PBEsol+DMFT predicts that Cl5InNb (Imma, #74) has a Sommerfeld parameter γ of 21.315 mJ/(mol K²).
PBEsol+DMFT predicts that LaTiN2 (P4/mmm) (on the lattice of LaMoN2) has a Sommerfeld parameter γ of 3.264 mJ/(mol K²).
PBEsol+DMFT gives Co4PdSc5 (P4/mmm, #123) a Sommerfeld parameter γ of 16.53 mJ/(mol K²).
PBEsol+DMFT predicts that Co10FeCu (Cm) has a Sommerfeld parameter γ of 153.5 mJ/(mol K²).
PBEsol+DMFT predicts that a CoGe2In3Sc3(10-10) slab (P-62m, #189) (6.1 Å thick film) has a Sommerfeld parameter γ of 22.437 mJ/(mol K²).
PBEsol+DMFT predicts that Mg2Hf2Pd (I4/mmm) has a Sommerfeld parameter γ of 12.010 mJ/(mol K²).
PBEsol+DMFT gives WCuIrRh (I-4m2) a Sommerfeld parameter γ of 4.000 mJ/(mol K²).
PBEsol+DMFT gives CoIrLa6 (P-1, #2) a Sommerfeld parameter γ of 16.632 mJ/(mol K²).
PBEsol+DMFT gives Co5Ti (Cm, #8) ((010) plane strained biaxially by +1.5%) a Sommerfeld parameter γ of 57.126 mJ/(mol K²).
PBEsol+DMFT predicts that FeSe2Tl (C2/m, #12) (remark: not the ground state) has a Sommerfeld parameter γ of 11.508 mJ/(mol K²).
PBEsol+DMFT predicts that a Ni2PtZn3Zr3(10-10) slab (P-62m, #189) (18.0 Å thick film) has a Sommerfeld parameter γ of 16.308 mJ/(mol K²).
PBEsol+DMFT predicts that Ag6Mg7Rh2Sc (I4mm, #107) has a Sommerfeld parameter γ of 13.07 mJ/(mol K²).
PBEsol+DMFT predicts that CoCu2W (R-3m, #166) has a Sommerfeld parameter γ of 48.36 mJ/(mol K²).
PBEsol+DMFT predicts that CoBiSe (Pmn21) has a Sommerfeld parameter γ of 3.225 mJ/(mol K²).
PBEsol+DMFT predicts that Nb2GaC MAX phase (P63/mmc) (-1% uniaxial strain along [0001]) has a Sommerfeld parameter γ of 4.612 mJ/(mol K²).
PBEsol+DMFT gives Ni2Si (P-62m, #189) a Sommerfeld parameter γ of 2.787 mJ/(mol K²).
PBEsol+DMFT predicts that Fe2NScV (P4/mmm, #123) has a Sommerfeld parameter γ of 47.995 mJ/(mol K²).
PBEsol+DMFT gives ReMn2Ga (Fm-3m) a Sommerfeld parameter γ of 7.216 mJ/(mol K²).
PBEsol+DMFT gives As3La2PdRh4 (P-4m2, #115) a Sommerfeld parameter γ of 10.19 mJ/(mol K²).
PBEsol+DMFT predicts that Ir3VY2 (R-3m, #166) has a Sommerfeld parameter γ of 10.128 mJ/(mol K²).
PBEsol+DMFT predicts that MgRuNiAl (F-43m) has a Sommerfeld parameter γ of 4.372 mJ/(mol K²).
PBEsol+DMFT gives a BFeTa(10-10) slab (P-62m, #189) (5.1 Å thick film) a Sommerfeld parameter γ of 15.804 mJ/(mol K²).
PBEsol+DMFT gives MoS5Se3V3 (P3m1, #156) a Sommerfeld parameter γ of 40.78 mJ/(mol K²).
PBEsol+DMFT gives NbO (Pm-3m, #221) a Sommerfeld parameter γ of 2.628 mJ/(mol K²). Measurements on it find a Sommerfeld coefficient of 2.48 mJ/(mol K²) (ordered defect NaCl).
PBEsol+DMFT gives an IrNi5(10-10) slab (P-62m, #189) (11.3 Å thick film) a Sommerfeld parameter γ of 49.536 mJ/(mol K²).
PBEsol+DMFT predicts that CN2V3W (Imm2, #44) has a Sommerfeld parameter γ of 13.447 mJ/(mol K²).
PBEsol+DMFT predicts that CSe2TaV (P3m1, #156) has a Sommerfeld parameter γ of 2.735 mJ/(mol K²).
PBEsol+DMFT predicts that Mo2Pd3Au3 (Pmmm) (1 + 1 superlattice) has a Sommerfeld parameter γ of 30.064 mJ/(mol K²).
PBEsol+DMFT gives CdI2-type Te2V (ε_[0001] = +1%, uniaxial) a Sommerfeld parameter γ of 15.339 mJ/(mol K²).
PBEsol+DMFT gives LaRhNiSi2 (I-4m2) a Sommerfeld parameter γ of 12.625 mJ/(mol K²).
PBEsol+DMFT predicts that CoSn (P2_1/c, #14) has a Sommerfeld parameter γ of 3.002 mJ/(mol K²).
PBEsol+DMFT predicts that C4SiTa2Ti (P3m1, #156) ((10-10) plane strained biaxially by -1%) has a Sommerfeld parameter γ of 11.296 mJ/(mol K²).